Calculated properties

At the r2SCAN+rVV10 level, CdGa2Cl8 [C2/m] shows a vibrational entropy (50 K) of 75 J/(mol K), a vibrational entropy (100 K) of 172 J/(mol K), a vibrational entropy (200 K) of 315 J/(mol K), a vibrational entropy (298 K) of 412 J/(mol K), a vibrational entropy (600 K) of 596 J/(mol K) and a vibrational entropy (1000 K) of 735 J/(mol K). According to DFT (r2SCAN), AgAl with Ni on 1 of 10 Ag sites (remark: it fails the test of stability) has a volume change on forming from the elements of -0.551 %, a heat of formation of -0.0193 eV/atom and an energy above competing phases of 0.081 eV/atom. According to r2SCAN, harmonic, CaN₂Zn₂ [P3̄m1] has a ratio of the lowest phonon gap's upper edge to its lower (1 if there is no gap) by r2SCAN of 1, a zero-point energy by r2SCAN of 53.9 meV per atom and a vibrational entropy at 298 K by r2SCAN of 112.0 J/(mol K). At the DFT (r2SCAN) level, VNi5Ga4 [P4/mmm] shows an energy above hull of 53 meV/atom, a cohesive energy of 4.25 eV/atom, a states at Fermi level of 0.51 per eV per atom, an unenhanced Sommerfeld coefficient of 12.1 mJ/(mol K²) and a density of 8.65 g/cm³. At the r2SCAN+rVV10 level, CsEuS₄Si [P2₁2₁2₁] shows a vibrational entropy (50 K) of 37.8 J/(mol K), a vibrational entropy (100 K) of 91.7 J/(mol K), a vibrational entropy (200 K) of 176.4 J/(mol K), a vibrational entropy (298 K) of 235.9 J/(mol K), a vibrational entropy (600 K) of 350.0 J/(mol K) and a vibrational entropy (1000 K) of 437.5 J/(mol K). According to DFT (r2SCAN), GdInIr [P6̄2m] has an energy above hull of 0.0 meV/atom, a cohesive energy of 5.28 eV/atom, a states at Fermi level of 0.65 per eV per atom, an unenhanced Sommerfeld coefficient of 4.62 mJ/(mol K²), a density of 11.93 g/cm³ and a formation energy with spin-orbit coupling of -0.752 eV/atom. According to DFT (r2SCAN), cubic perovskite Cl₃CsMg has a lowest optical phonon at the zone centre (negative if imaginary) of 85.15 cm⁻¹, a mean linear thermal expansion coefficient at 300 K of 25.18 10⁻⁶/K, a mean Grüneisen parameter at 300 K of 1.823, a heat capacity at constant pressure at 300 K of 123.80 J/(mol K) and an entropy at 298.15 K of 188.10 J/(mol K). At the PBEsol+DMFT level, C₂InSiTi₄ [P6̄m2] shows an electronic heat capacity coefficient γ of 7.592 mJ/(mol K²). At the DFT (r2SCAN) level, CaIn₂Pd [Cmcm] shows an isochoric heat capacity (50 K) of 44.4 J/(mol K), an isochoric heat capacity (100 K) of 78.0 J/(mol K), an isochoric heat capacity (200 K) of 93.2 J/(mol K), an isochoric heat capacity (298 K) of 96.8 J/(mol K), an isochoric heat capacity (600 K) of 99.2 J/(mol K) and an isochoric heat capacity (1000 K) of 99.6 J/(mol K). According to PBEsol+DMFT, rock-salt NTi [Fm3̄m] (+1.2% shear deformation between [001] and [110]) has an electronic heat capacity coefficient γ of 2.326 mJ/(mol K²). Measurements on unstrained NTi (B1, Fm-3m) find a Sommerfeld coefficient of 3.3 mJ/(mol K²) (low-temperature specific heat). According to PBEsol+DMFT, Al₂CuRu [P4/mmm] ((1+1) SL) has an electronic heat capacity coefficient γ of 3.296 mJ/(mol K²). At the DFT (r2SCAN) level, CuFSeSr [P4/nmm] shows a mean linear thermal expansion coefficient at 300 K of 21.84 10⁻⁶/K, a mean Grüneisen parameter at 300 K of 2.014, a heat capacity at constant pressure at 300 K of 98.08 J/(mol K) and an entropy at 298.15 K of 147.00 J/(mol K). According to DFT (r2SCAN), CoMn₂Ru [Imm2] has an energy above hull of 65 meV/atom, a cohesive energy of 4.48 eV/atom, a states at Fermi level of 0.44 per eV per atom, an unenhanced Sommerfeld coefficient of 4.12 mJ/(mol K²) and a density of 8.62 g/cm³. At the r2SCAN+U+rVV10 level, V3As2O9 [P4bm] shows a vibrational entropy (50 K) of 15 J/(mol K), a vibrational entropy (100 K) of 62 J/(mol K), a vibrational entropy (200 K) of 164 J/(mol K), a vibrational entropy (298 K) of 255 J/(mol K), a vibrational entropy (600 K) of 456 J/(mol K) and a vibrational entropy (1000 K) of 624 J/(mol K). According to PBEsol+DMFT, AgCuPdS₄ [Imma] (at 3 GPa) has an electronic heat capacity coefficient γ of 5.957 mJ/(mol K²). At the PBEsol+DMFT level, AgTi [P6̄m2] ((1+1) SL) shows an electronic heat capacity coefficient γ of 8.574 mJ/(mol K²).